Calculated properties

[a model fitted to full electron-phonon transport (PBEsol, on bands fitted to HSE06's)] RbErO₂ (R3̄m) (remark: not converged): best power factor with electrons, as a mean over directions, by a model fitted to full matrix elements = 7.6 μW/(cm K²)
[a model fitted to full electron-phonon transport (PBEsol, on bands fitted to HSE06's)] AgZn2InS4 (I-4), carriers: electrons: best power factor with electrons, as a mean over directions, by a model fitted to full matrix elements = 4.8 μW/(cm K²)